Crystal & Symmetry & Theory & Result \\
\hline
tetragonal Cs$_{3}$Ag$_{2}$Cl$_{3}$IBr & I-4m2, #119 & r2SCAN & volume of the conventional unit cell 784.9 Å³; number of formula units Z 2 \\
monoclinic SrMgMnSb$_{2}$ & C2, #5 & r2SCAN & volume of the conventional unit cell 1174 Å³; number of formula units Z 8 \\
tetragonal ScIn$_{4}$N$_{5}$ & I4/m, #87 & HSE06 & volume of the conventional unit cell 245.4 Å³; number of formula units Z 2 \\
Rb3W & Fm-3m & PBEsol & volume of the conventional unit cell (Z = 4) 645.2 Å³ \\
sillenite Bi$_{12}$SiO$_{20}$ & - & HSE06 & volume of the conventional unit cell (66 atoms) 1051 Å³ \\
Hg2ZnSe2Te & Immm & WC & volume of the conventional unit cell (Z = 2) 274.9 Å³ \\
tetragonal SrMnPb$_{2}$ & P4/nmm, #129 & PBE & volume of the conventional unit cell 248.0 Å³; number of formula units Z 2; volume per atom 31.00 Å³ \\
CePt2Si2 & P4/nmm & PET-OMat-S (machine-learned potential) & volume of the conventional unit cell 178.0 Å³; number of formula units Z 2 \\
Na4Mn7CoO16 & P2/m & PBE+U & volume of the conventional unit cell 325.1 Å³; number of formula units Z 1 \\
trigonal SnHgS$_{2}$ & P-3m1, #164 & PBEsol & volume of the conventional unit cell (4 atoms) 100.6 Å³; volume per atom 25.15 Å³ \\
tetragonal KAuS$_{2}$ & P4/mbm, #127 & PBEsol & volume of the conventional unit cell (Z = 2) 193.8 Å³ \\
ZnSe & - & PBE & volume of the conventional unit cell 188.4 Å³; number of atoms in the cell 8; volume per atom 23.55 Å³ \\